DFT results

[GGA-PBEsol] LaCuGa2Al in I-4m2: conventional cell volume (Z = 2) = 186.6 Å³
[r²SCAN] OsRe10C3N2 in P-6m2, #187: conventional cell volume (Z = 1) = 186.4 Å³
[r²SCAN] NbAgCs2S4 in Fddd, #70: conventional cell volume = 2124 Å³, number of atoms in the cell = 64, volume per atom = 33.19 Å³
[r²SCAN] Ag2Ni5O12 in P-1: conventional cell volume (19 atoms) = 207.7 Å³
[r²SCAN] CdHgOSe in Pca2_1, #29: conventional cell volume = 343.5 Å³, number of formula units Z = 4
[r²SCAN] Cu2PS3 in Imm2, #44: conventional cell volume = 208.0 Å³, number of formula units Z = 2
[r²SCAN] LaRu3Be2 in P6/mmm: conventional cell volume = 91.56 Å³, number of atoms in the cell = 6
[r²SCAN] TiHfSr2O6 in Amm2, #38: conventional cell volume = 262.5 Å³, number of atoms in the cell = 20
[r²SCAN+D4] BiAgCa in P6_3mc, #186: conventional cell volume (Z = 2) = 157.5 Å³, volume per atom = 26.25 Å³
[HSE] Bi2Ga2Ni4Ti3Hf in C2, #5: conventional cell volume = 406.4 Å³, number of formula units Z = 2
[GGA-PBE] In2AuNi3 in I4mm, #107: conventional cell volume = 198.2 Å³, number of formula units Z = 2
[r²SCAN0] SrB4O7 in Pmn21: conventional cell volume (Z = 2) = 197.8 Å³
[r²SCAN] RbKHfO4 in P2_1/c, #14: conventional cell volume = 478.5 Å³, number of atoms in the cell = 28
[r²SCAN] Zn2MgSrF8 in Cmmm, #65: conventional cell volume = 312.8 Å³, number of formula units Z = 2, volume per atom = 13.03 Å³
[r²SCAN+rVV10] Sn2ZrSe6 in P-3m1, #164: conventional cell volume (9 atoms) = 234.8 Å³
[r²SCAN] Mg2Co3Ge in P63/mmc: conventional cell volume = 165.2 Å³, number of formula units Z = 2
[r²SCAN+D3(BJ)] Mo2NbTaS7Se in Cm, #8: conventional cell volume = 455.7 Å³, number of formula units Z = 2, volume per atom = 18.99 Å³
[GGA-PBE] MoTiHf2Si8 in P2, #3: conventional cell volume (12 atoms) = 179.8 Å³
[r²SCAN+rVV10] Cu3Ti4Li2 in I4/mmm, #139: conventional cell volume (Z = 2) = 273.2 Å³
[GGA-PBE] Cs4HFBr2 in Cmmm, #65: conventional cell volume = 610.8 Å³, number of formula units Z = 2
[PBEsol, at 300 K with vibrations, on the crystal relaxed again in that] ZnTe in F-43m, #216: conventional cell volume (Z = 4) = 225.3 Å³
[WC] GaAl2P3 in C2221: conventional cell volume = 496.3 Å³, number of formula units Z = 4
[r²SCAN] Ga3LiSb2S2 in P-4m2, #115: conventional cell volume (Z = 1) = 194.5 Å³, volume per atom = 24.31 Å³
[GGA-PBEsol] rock-salt TiN: conventional cell volume (8 atoms) = 74.30 Å³, volume per atom = 9.287 Å³